cubic titanium aluminum oxide Ti$_6$Al$_2$O [No. 225], hydrogen in an interstitial position (H$_\text{i}$) | the study of a defect (r²SCAN, against HSE06's band edges) | defect formation energy E$_f$ (E$_F$ at midgap, most favorable chemical potentials) -0.22 eV
cubic ordered InSb$_{0.25}$As$_{0.75}$ [No. 215], copper in an interstitial position (Cu$_\text{i}$) | the study of a defect (r²SCAN+rVV10, against HSE06's band edges) | defect formation energy E$_f$ (E$_F$ at midgap, most favorable chemical potentials) 0.81 eV | midgap interstitial formation energy E$_{form}$ relative to the elemental phase 0.81 eV
orthorhombic LaYO3 [Pnma], interstitial H | the study of a defect (r²SCAN, against HSE06's band edges) | defect formation energy E$_f$ (E$_F$ at midgap, most favorable chemical potentials) 1.19 eV
monoclinic As5 B8 P2 Sb1 [No. 6], hydrogen in an interstitial position (H$_\text{i}$) | the study of a defect (r²SCAN, against HSE06's band edges) | defect formation energy E$_f$ (E$_F$ at midgap, most favorable chemical potentials) 2.34 eV